Computed values

Zn2SnO4(001) [spinel (100)]/tetragonal GeO2(110) heterojunction
functional: r²SCAN+rVV10 with HSE06 band edges
Ev(Zn2SnO4) - Ev(GeO2): 0.85 eV
Ec(Zn2SnO4) - Ec(GeO2): -0.09 eV

Sb2Te3(0001)/AgGaTe2(101) heterojunction
functional: r²SCAN+rVV10 with HSE06 band edges
Ev(Sb2Te3) - Ev(AgGaTe2): 0.0630 eV
Ec(Sb2Te3) - Ec(AgGaTe2): -0.784 eV

F-43m AlAs(110) on Pnma CsPbBr3(010)
functional: r²SCAN+rVV10 with HSE06 band edges
Ev(AlAs) - Ev(CsPbBr3): 0.455 eV
Ec(AlAs) - Ec(CsPbBr3): 0.767 eV

Ga2AsP(100) [zincblende (110)]/AlInP2(100) [zincblende (110)] heterojunction
functional: r²SCAN+rVV10 with HSE06 band edges
remark: not checked against measurements
Ev(Ga2AsP) - Ev(AlInP2): 0.50 eV
Ec(Ga2AsP) - Ec(AlInP2): 0.07 eV

AgGaSe2(101)/ZnSnAs2(101) heterojunction
functional: HSE06 hybrid DFT
remark: this method missed its lab check
Ev(AgGaSe2) - Ev(ZnSnAs2): -1.13 eV
Ec(AgGaSe2) - Ec(ZnSnAs2): -0.40 eV

cubic CuI(100)/cubic CdSe(100) heterojunction, coincidence cell 3
functional: r²SCAN+rVV10 with dielectric-dependent hybrid r²SCAN band edges
remark: not checked against measurements
Ev(CuI) - Ev(CdSe): 1.14 eV
Ec(CuI) - Ec(CdSe): 2.33 eV

CaS(100)/RbErS2(0001) heterojunction
functional: r²SCAN+rVV10 with HSE06 band edges
remark: 4f levels left out
Ev(CaS) - Ev(RbErS2): -3.04 eV
Ec(CaS) - Ec(RbErS2): -2.81 eV

TmN(100)/HgCdTe2(001) [zincblende (100)] heterojunction
functional: r²SCAN+rVV10 with HSE06 band edges
remark: 4f levels left out
Ev(TmN) - Ev(HgCdTe2): 0.59 eV
Ec(TmN) - Ec(HgCdTe2): 1.10 eV

NaF(100)/In2Ge2O7(010) heterojunction
functional: r²SCAN+rVV10 with HSE06 band edges
Ev(NaF) - Ev(In2Ge2O7): -1.39 eV
Ec(NaF) - Ec(In2Ge2O7): 3.57 eV

SrZn2P2(0001)/BiCuS2(100) heterojunction
functional: r²SCAN+rVV10 with HSE06 band edges
Ev(SrZn2P2) - Ev(BiCuS2): 0.102 eV
Ec(SrZn2P2) - Ec(BiCuS2): 0.345 eV

Cu2O(111)/CaNb2O6(100) heterojunction
functional: r²SCAN+rVV10 with HSE06 band edges
Ev(Cu2O) - Ev(CaNb2O6): 1.10 eV
Ec(Cu2O) - Ec(CaNb2O6): -2.23 eV

P63/mmc MoSe2(0001) on F-43m ZnTe(110)
functional: r²SCAN+rVV10 with HSE06 band edges
Ev(MoSe2) - Ev(ZnTe): 0.06 eV
Ec(MoSe2) - Ec(ZnTe): -0.58 eV